Computed values

## ordered Al0.5Ga0.5Sb (No. 115)
WC results
cell volume: 115.2 Å³
number of atoms in the cell: 4